Gd2Ge2O7 (Fd-3m); r2SCAN meta-GGA; mean phonon frequency (Gd): 138 cm-1; mean phonon frequency (Ge): 269 cm-1; mean phonon frequency (O): 464 cm-1
tetragonal BaSSe2 (P-421m); r2SCAN+rVV10; mean phonon frequency (Ba): 80 cm-1; mean phonon frequency (Se): 126 cm-1; mean phonon frequency (S): 232 cm-1
orthorhombic CaO10P2V2 (Fdd2); r2SCAN+U; mean phonon frequency (Ca): 179 cm-1; mean phonon frequency (V): 323 cm-1; mean phonon frequency (P): 644 cm-1; mean phonon frequency (O): 508 cm-1
ZnNiAl4O8 (R3m); r2SCAN+U; mean phonon frequency (Zn): 205 cm-1; mean phonon frequency (Ni): 224 cm-1; mean phonon frequency (Al): 429 cm-1; mean phonon frequency (O): 518 cm-1
orthorhombic CsEuS4Si (P212121); r2SCAN+rVV10; mean phonon frequency: 208 cm-1; Debye temperature of the mean phonon frequency: 399 K; widest phonon gap: 123 cm-1; zero point energy: 38.6 meV/atom; isochoric specific heat at 298 K: 0.354 J/(g K)
tetragonal CuF2Sr2Te2 (P-4m2); r2SCAN meta-GGA; mean phonon frequency (Sr): 122 cm-1; mean phonon frequency (Cu): 132 cm-1; mean phonon frequency (Te): 97 cm-1; mean phonon frequency (F): 244 cm-1
orthorhombic OSc4 (Cmce); r2SCAN meta-GGA; mean phonon frequency (Sc): 191 cm-1; mean phonon frequency (O): 332 cm-1
tetragonal BaCdFP (P4/nmm); r2SCAN meta-GGA; mean phonon frequency (Ba): 95 cm-1; mean phonon frequency (Cd): 98 cm-1; mean phonon frequency (P): 219 cm-1; mean phonon frequency (F): 223 cm-1
Cu2ZnSiSe4 (I-4); r2SCAN meta-GGA; mean phonon frequency (Cu): 118 cm-1; mean phonon frequency (Zn): 145 cm-1; mean phonon frequency (Si): 347 cm-1; mean phonon frequency (Se): 164 cm-1
rhombohedral La6O12Ta (R-3); r2SCAN meta-GGA; mean phonon frequency: 260 cm-1; Debye temperature of the mean phonon frequency: 499 K; widest phonon gap: 157 cm-1; zero point energy: 48.3 meV/atom; isochoric specific heat at 298 K: 0.337 J/(g K)
K2Zr(BO3)2 (R-3m); r2SCAN meta-GGA; mean phonon frequency (K): 142 cm-1; mean phonon frequency (Zr): 230 cm-1; mean phonon frequency (B): 893 cm-1; mean phonon frequency (O): 472 cm-1
Sc2IrO6 (P42/mnm); r2SCAN meta-GGA; mean phonon frequency (Sc): 255 cm-1; mean phonon frequency (Ir): 205 cm-1; mean phonon frequency (O): 438 cm-1
tetragonal O4Pd2Y (I41/a); r2SCAN meta-GGA; mean phonon frequency (Y): 173 cm-1; mean phonon frequency (Pd): 208 cm-1; mean phonon frequency (O): 461 cm-1
gamma-Bi2O6W; r2SCAN meta-GGA; mean phonon frequency (Bi): 102 cm-1; mean phonon frequency (W): 200 cm-1; mean phonon frequency (O): 420 cm-1
rhombohedral F6LiSb (R-3); r2SCAN meta-GGA; mean phonon frequency (Li): 322 cm-1; mean phonon frequency (Sb): 248 cm-1; mean phonon frequency (F): 323 cm-1
hexagonal La2O2S; r2SCAN meta-GGA; mean phonon frequency (La): 138 cm-1; mean phonon frequency (O): 343 cm-1; mean phonon frequency (S): 213 cm-1
orthorhombic O9Pb3Ti2Zr (Pmm2); r2SCAN meta-GGA; mean phonon frequency (Pb): 72 cm-1; mean phonon frequency (Zr): 232 cm-1; mean phonon frequency (Ti): 315 cm-1; mean phonon frequency (O): 375 cm-1
Ca2MnRhO6 (P21/m); r2SCAN+U; mean phonon frequency (Ca): 221 cm-1; mean phonon frequency (Mn): 292 cm-1; mean phonon frequency (Rh): 247 cm-1; mean phonon frequency (O): 405 cm-1
tetragonal Sn3Sr5 (I4/mcm); r2SCAN meta-GGA; mean phonon frequency (Sr): 92 cm-1; mean phonon frequency (Sn): 89 cm-1
orthorhombic Cu2GeS3 (Cmc21); r2SCAN meta-GGA; mean phonon frequency (Cu): 119 cm-1; mean phonon frequency (Ge): 193 cm-1; mean phonon frequency (S): 271 cm-1
orthorhombic CuRhS4Si (Imma); r2SCAN meta-GGA; mean phonon frequency (Cu): 135 cm-1; mean phonon frequency (Rh): 215 cm-1; mean phonon frequency (Si): 323 cm-1; mean phonon frequency (S): 312 cm-1
KAlP4O12 (C2/m); r2SCAN meta-GGA; mean phonon frequency (K): 107 cm-1; mean phonon frequency (Al): 415 cm-1; mean phonon frequency (P): 650 cm-1; mean phonon frequency (O): 546 cm-1
rhombohedral CsNdTe2 (R-3m); r2SCAN+rVV10; mean phonon frequency (Cs): 58 cm-1; mean phonon frequency (Nd): 96 cm-1; mean phonon frequency (Te): 91 cm-1
tetragonal AlGaMgTe4 (I-4); r2SCAN+rVV10; mean phonon frequency (Mg): 225 cm-1; mean phonon frequency (Ga): 162 cm-1; mean phonon frequency (Al): 280 cm-1; mean phonon frequency (Te): 101 cm-1